Computed values

[r2SCAN] tetragonal RhPt6Al (P4/mmm): absolute value of the spin moment μS at the Rh site (SOC included) = 0.64 Bohr magnetons, absolute value of the spin moment μS at the Pt site (SOC included) = 0.14 Bohr magnetons, net spin magnetic moment including spin–orbit interaction = 1.43 μB per formula unit
[HSE06] hexagonal FrVI3 (P63/mmc): calculated energy band gap = 3.69 eV
[r2SCAN] monoclinic Y6SiSe2S3 (C2/m): C46 = 23.4 GPa
[HSE06] orthorhombic Ca2(O2)F5 (Cmmm): calculated energy band gap = 1.27 eV
[r2SCAN+rVV10] monoclinic Y5AsSe5 (C2/m): average partial charge on yttrium by Bader partitioning = 1.83 e, average partial charge on arsenic by Bader partitioning = -1.98 e, average partial charge on selenium by Bader partitioning = -1.43 e
[r2SCAN] tetragonal Ba2AgGa4Ge3 (P-4m2): Ga 4p orbital occupancy per atom = 2.2, centroid of the occupied Ga 4p PDOS (EF = 0) = -3.64 eV, Ge 4s orbital occupancy per atom = 1.4, centroid of the occupied Ge 4s PDOS (EF = 0) = -8.66 eV, Ge 4p orbital occupancy per atom = 3.0, centroid of the occupied Ge 4p PDOS (EF = 0) = -3.40 eV
[PBEsol] Fe3GaAl2 (P4/mmm): lowest optical phonon frequency at Γ (imaginary shown as negative) = 159.2 1/cm
[r2SCAN] rhombohedral ZrTiN2 (R-3m) (remark: without LO-TO splitting): highest-frequency Γ mode without LO–TO splitting = 537 1/cm
[r2SCAN+U] columbite-type NiNb2O6: B/G = 2.18, longitudinal sound velocity vL = 6.91 km/s, transverse acoustic velocity = 3.69 km/s, average sound velocity = 4.12 km/s, characteristic Debye temperature Θ = 548 K, minimum lattice thermal conductivity κ_min = 1.6 W/m·K
[r2SCAN+rVV10] hexagonal WN(0001) grown on HfO2(011) [Pbca]: shortest nearest-neighbor distance across the interface = 2.05 Å, interface dipole (ID) = 2.31 eV
[r2SCAN+rVV10] cubic LiF(100) grown on orthorhombic RbO(001), lattice match 4: ideal work of separation (W_sep) = 0.122 J m-2, shortest nearest-neighbor distance across the interface = 3.16 Å, interface dipole (ID) = -0.514 eV
[r2SCAN] ScRu2Ga (P4/mmm): imaginary part of the interband dielectric function at 3 eV = 14, imaginary part of the interband dielectric function at 5 eV = 13
[r2SCAN] rhombohedral CaLa3Pd8 (R3m): calculated energy band gap = 0.00 eV
[r2SCAN+U] monoclinic Ca5Co2Sc2O12 (C2): ⟨V_Bader⟩(Ca) = 11.5 Å3, ⟨V_Bader⟩(Co) = 6.7 Å3, ⟨V_Bader⟩(Sc) = 8.8 Å3, ⟨V_Bader⟩(O) = 13.8 Å3
[r2SCAN+rVV10] monoclinic Rb2AuCdO (P21/m): average partial charge on rubidium by Bader partitioning = 0.78 e, average partial charge on gold by Bader partitioning = -0.77 e, average partial charge on cadmium by Bader partitioning = 0.51 e, average partial charge on oxygen by Bader partitioning = -1.31 e
[r2SCAN+rVV10] MoO2ICl (Cc): mh* (5° from a*) = 1.5 m₀, hole eff. mass (5° from c) = 1.6 m₀, b-axis hole mass mh,b = 6.0 m₀
[r2SCAN+rVV10] monoclinic SiAs (C2/m), at 600 K: intragranular κ_lat along the a axis (grain size 100 nm) = 1.6 W/m·K, b-axis lattice thermal conductivity of a single 100 nm grain = 14 W/m·K, phonon thermal conductivity in the c direction inside one 100 nm grain = 2.4 W/m·K
[r2SCAN] tetragonal Nb2PtBe2 (P4/mbm): color coordinate L* = 79, colour parameter a* = 0.00, colour coordinate b* = -2, CIELAB chroma = 2
[r2SCAN] cubic Y2Rh6P (Fm-3m): Drude plasma frequency = 4.28 eV, Fermi-surface rms average of vF = 3.57 ×10⁵ m/s, ρλ = 10.4 ×10⁻¹⁶ Ω m²
[PBEsol] MnHgF2 (C2/m): smallest first-neighbour distance of mercury = 3.300 Å, largest Hg–ligand distance in the first coordination shell = 3.568 Å
[r2SCAN] rhombohedral Ba2Ti7O16 (R-3): hole effective mass mh* in the (001) plane = 3.5 m₀, hole eff. mass (c direction) = 3.1 m₀
[r2SCAN+rVV10] monoclinic Na3CePa2Te6 (C2/m): density of states at the Fermi energy = 0.60 per eV per atom
[r2SCAN] rhombohedral Mo2Fe3Ge (R-3m): μ_Mo = 0.06 Bohr magnetons, μ_Fe = 2.63 Bohr magnetons, μ_Ge = -0.06 Bohr magnetons
[r2SCAN] orthorhombic EuPtGa (Pnma): Ga 4s orbital occupancy per atom = 1.1, centroid of the occupied Ga 4s PDOS (EF = 0) = -6.52 eV, Ga 4p orbital occupancy per atom = 2.0, centroid of the occupied Ga 4p PDOS (EF = 0) = -2.87 eV
[SevenNet-l3i5 (machine-learned potential)] orthorhombic HfCuPtPd (Pmmm): lowest optical phonon frequency at Γ (imaginary shown as negative) = 81.20 1/cm
[PBEsol+DMFT] tetragonal Li2MnSnSe4 (I-4), point defect Ag_{Mn}, 1 in 4: maximum long-time d-shell magnetic moment in the paramagnetic phase = 4.787 Bohr magnetons, largest instantaneous d-shell moment m_inst = 4.810 Bohr magnetons
[r2SCAN+rVV10] Sr2Mg3Se5 (R-3m): net spin moment = 0.00 μB/atom
[HSE06] cubic BaSrAuBi (F-43m): electronic part of the relative permittivity (εel) = 19.1, index of refraction = 4.37, optical birefringence = 0.000, optical reflectivity at photon energies below Eg = 0.394, high-frequency polarizability α∞ = 27.3 Å³ per formula unit
[r2SCAN + SOC] KSnSb (P63mc) (remark: The undoped crystal's own electrons and holes change the coefficient by 10 μV/K or more up to 10¹⁸ per cm³ at 600 K and up to 10¹⁹ at 900 K, and the second set's often at heavier doping and lower temperature too. Those values, of which some even have their sign reversed, hang on the gap, and on giving electrons and holes the same relaxation time. r2SCAN usually makes a gap too narrow. HSE06 gives these bands a gap of 0.64 eV): undoped Seebeck coefficient at 300 K = -110 μV K⁻¹, undoped Seebeck coefficient at 600 K = -132 μV K⁻¹, undoped Seebeck coefficient at 900 K = -132 μV K⁻¹
[PBEsol] cubic FrK2As (Fm-3m): ν_VRH = 0.294, polycrystalline P-wave velocity = 2.397 km/s, speed of sound (shear waves, polycrystal) = 1.294 km/s, θD^el = 130.6 K
[r2SCAN] tetragonal MgHfN2 (I41/amd), at 600 K: phonon frequency below which 50% of the heat is carried = 62 1/cm, phonon frequency below which 90% of the heat is carried = 333 1/cm
[r2SCAN+rVV10] amorphous Si79N14H7 at 2.344 g/cm³ (remark: a learned potential made the glass): glass-limit thermal conductivity at 300 K from Cahill's formula = 1.1 W/m·K, Cahill minimum lattice thermal conductivity κ_min at high temperature = 1.4 W/m·K, longitudinal wave velocity = 7.71 km/s, transverse sound velocity = 4.47 km/s